## Cs3Pu4Br12 [Im-3, cubic]
r²SCAN+U results
unit cell volume: 1632 Å³
number of atoms in the cell: 38

## Sr3YScAs4 [P21/m, monoclinic]
DFT-r2SCAN results
unit cell volume (Z = 8): 2087 Å³

## BaSrHf2O6 [Fm-3m]
PET-OMat-S (machine-learned potential) results
unit cell volume: 580.2 Å³
number of formula units Z: 4

## SrGeO3 [P21/c, monoclinic]
DFT-r2SCAN results
volume of the unit cell (Z = 4): 296.4 Å³
volume per atom: 14.82 Å³